Computed values

[HSE06 hybrid DFT] 4H-silicon carbide, Al_Si-Al_Si associate (remark: another spin is within 0.1 eV): net spin moment (charge 0) = 2 μB
[HSE06 hybrid DFT] wurtzite zinc oxide [P6_3mc], S_O-S_O associate: net spin moment (charge +2) = 0 μB, net spin moment (charge 0) = 0 μB
[HSE06 hybrid DFT] diamond-cubic germanium [Fd-3m], B_Ge-S_Ge associate: net spin moment (charge +1) = 0 μB, net spin moment (charge 0) = 1 μB
[HSE06 hybrid DFT] diamond cubic silicon [Fd-3m], Ga_Si-Co_i associate: net spin moment (charge 0) = 2 μB